Task: estimate the r²SCAN+U result for YCrTiO5 (Pbam).
Answer: mean Bader charge on yttrium atoms 2.29 e, mean Bader charge on chromium atoms 1.87 e, mean Bader charge on titanium atoms 2.33 e and mean Bader charge on oxygen atoms -1.30 e

Q: What does r2SCAN give for NaO2 (Pnnm)?
A: The one-dimensional rms displacement of Na atoms at 0 K is 0.070 Å and the one-dimensional rms displacement of O atoms at 0 K is 0.077 Å.

Q: What does r²SCAN+rVV10 give for Ba2Ag2Te3 (C2/m)?
A: The VB1–VB2 splitting is 0.07 eV.

Task: estimate the r2SCAN result for Ag7In3 (C2/m).
Answer: volume 19 Å^3/atom

Q: What does r2SCAN give for the (110) surface of RuIrO4 (I41md) (ending in 2 O over RuIr)?
A: The local magnetic moment of the topmost Ru atoms is 1.02 μ_B.

Q: What does PBEsol give for ZrTiNbPd (Cmm2)?
A: The near-Fermi-level density of states (DOS, window half-width ≈ 0.4 eV) is 0.940 states/eV per atom and the highest Gamma-point phonon wavenumber of the calculated cell is 257.8 cm-1.

Task: estimate the r²SCAN+rVV10 result for InSnS2 (P-1).
Answer: effective mass of electrons 0.77 mₑ

Task: estimate the HSE06 result for the (0 1 0) facet of NaAlO2 (Pna2_1) (top layer O, then NaAl, from the bulk band edges).
Answer: surface electron affinity (EA) 1.7 eV

Task: estimate the r2SCAN result for Y5P4Se (Immm) (remark: metallic, and in good metals electrons carry most of the heat).
Answer: bulk-to-shear modulus ratio 1.41, longitudinal speed of sound 6.12 km/s, shear-wave speed cs 3.69 km/s, average speed of sound 4.08 km/s, Debye temperature θD 427 K and amorphous limit of the lattice thermal conductivity 0.93 W/(m·K)

Task: estimate the r2SCAN result for the (0 0 1) facet of β-AgCuPO4 (top layer Ag, then O).
Answer: change in distance of the outermost Ag atoms from the slab midplane on relaxation -0.40 Å

Task: estimate the PET-OMAD-S (machine-learned potential) result for CdCN2 (I-42d) (remark: without LO-TO splitting).
Answer: highest optical phonon frequency at Γ 2068 cm-1

Q: What does BEEF-vdW give for MgCd2Sn (P4/mmm) (remark: doubtful)?
A: The mean Fermi velocity ⟨vF⟩ is 10.76 10⁵ m/s.

Task: estimate the HSE06 result for Y3O4At (P4/mmm).
Answer: density 6.104 g cm⁻³, mean nearest-neighbour distance 2.386 Å, lattice constant a 3.949 Å, lattice parameter c 9.434 Å and average Y-site bond length (first coordination sphere) 2.280 Å

Task: estimate the r2SCAN result for Sr2MnO3Cl (P4/nmm).
Answer: computed band-gap energy 0.0 eV

Q: What does r²SCAN+U give for Li5Ni7O12 (C2)?
A: The effective density of states in the valence band at room temperature is 1e+20 per cm³, the splitting between the top valence band and the next same-spin band is 0.28 eV and the separation of the valence-band edges of the two spin channels is 0.13 eV.

Q: What does r²SCAN+D3(BJ) give for InSbTe3 (P3m1)?
A: The formation enthalpy is -0.3 eV/atom.